{"compound": "Sr5Ge2N6", "space_group": "C2/c", "system": "germanium interstitial (Ge_{i}), equilibrated with the crystal's decomposition phases", "method": "r2SCAN with HSE06 band edges", "remark": "further charges may be stable", "charge-state -2 formation energy (EF at the VB maximum) [eV]": 8.89}
{"compound": "Lu3B5O12", "space_group": "Pmna", "system": "carbon dopant on an oxygen site (CO), 4g site at (0.25, 0.66, 0.25), under growth conditions most favorable to the defect", "method": "r2SCAN with HSE06 band edges", "remark": "further charges may be stable", "charge-state +1 formation energy (EF at the VB maximum) [eV]": 2.59, "charge-state 0 formation energy (EF at the VB maximum) [eV]": 5.13, "charge-state -1 formation energy (EF at the VB maximum) [eV]": 7.82}
{"compound": "RbTmO2", "space_group": "R-3m", "system": "thulium interstitial (Tm_{i}), growth conditions giving the lowest defect formation energy", "method": "r2SCAN with HSE06 band edges", "remark": "further charges may be stable", "charge-state +1 formation energy (EF at the VB maximum) [eV]": 4.94}
{"compound": "CaAl4S7", "space_group": "Pmn21", "system": "lanthanum dopant on a calcium site (LaCa), growth conditions giving the lowest defect formation energy", "method": "r2SCAN with HSE06 band edges", "remark": "further charges may be stable", "charge-state +1 formation energy (EF at the VB maximum) [eV]": -2.49}
{"compound": "Zn4P6ON12", "space_group": "I-43m", "system": "lithium dopant on a zinc site (LiZn), equilibrated with the crystal's decomposition phases", "method": "r2SCAN with HSE06 band edges", "charge-state +1 formation energy (EF at the VB maximum) [eV]": 3.78, "charge-state 0 formation energy (EF at the VB maximum) [eV]": 2.86, "charge-state -1 formation energy (EF at the VB maximum) [eV]": 3.75}